Simulation summary

formula; symmetry; case; method; magnetic-ion contribution to the states at the poorer edge of the DMFT gap (0 if there is no gap or a wide band sets it) [%]
CrGeO4; I4_1md, #109; double counting: following, kelvin: 300; PBEsol+DMFT at 300 K; 0.00
Ni2Pd3Cu2Ag; P-4m2; double counting: fixed, bands: r2scan, kelvin: 600; r²SCAN+DMFT at 600 K with a fixed double counting; 0.00